## Mg4In34CrSnN40 (Pm)
r2SCAN results
cell volume V (80 atoms): 1227 Å³

## In$_4$N$_3$As (Amm2)
GFN1-xTB (tight binding) results
unit cell volume (16 atoms): 310.4 Å³